First-principles data

We ran DFT (r2SCAN) on monoclinic Pd2In in C2/m and found that its (ρλ)_max (worst transport axis) is 23.7 ×10⁻¹⁶ Ω m².